With r2SCAN+rVV10, we obtain for CsTl3Cl4 (Cmmm) a mean atomic volume of 34.4 Å³/atom.